Within r2SCAN, a (112)-oriented Si3Sr5 surface (space group I4/mcm) (terminated by a half-occupied layer of Sr over Sr) is found to have a tensile surface stress τ averaged over in-plane directions of 0.8 N/m.
a (103)-oriented B2BaIr2 surface (space group I4/mmm) (terminated by a half-occupied layer of Ba over B) was studied in r2SCAN, where its tensile surface stress τ averaged over in-plane directions equals -1.0 N/m.
Within r2SCAN, the (111) surface of ScNiPtCu (space group Pmmm) (ending in ScNiPtCu over ScNiPtCu) is found to have a tensile surface stress τ averaged over in-plane directions of 2.7 N/m.
Within r2SCAN, a (100)-oriented Sb3Zr5 surface (space group Pnma) (terminated by Zr over Zr, 2 Sb, 2 Zr, Sb and 2 Zr) is found to have a tensile surface stress τ averaged over in-plane directions of 0.2 N/m.
Within r2SCAN+rVV10, a (10-1)-oriented KSb2Se4 surface (space group P-1) (terminated by K over Se) is found to have a tensile surface stress τ averaged over in-plane directions of 0.2 N/m.
a (211)-oriented cubic lanthanum titanium trioxide surface (terminated by a half-occupied layer of O over LaTiO) was studied in r2SCAN, where its tensile surface stress τ averaged over in-plane directions equals 1.3 N/m.
a (10-10)-oriented NO2Ti6 surface (space group P-31m) (terminated by Ti2O over Ti2N) was studied in r2SCAN, where its tensile surface stress τ averaged over in-plane directions equals 0.5 N/m.
Within r2SCAN, the (10-10) surface plane of silver subfluoride (Ag2F) (terminated by Ag over F) is found to have a tensile surface stress τ averaged over in-plane directions of 0.4 N/m.
a (103)-oriented Fe2P2Sr surface (space group I4/mmm) (terminated by Fe over P) was studied in r2SCAN, where its tensile surface stress τ averaged over in-plane directions equals 0.5 N/m.
The (111) surface of TmRh3B (space group Pm-3m) (ending in half a plane of B over TmRh3) was studied in r2SCAN, where its tensile surface stress τ averaged over in-plane directions equals 1.9 N/m.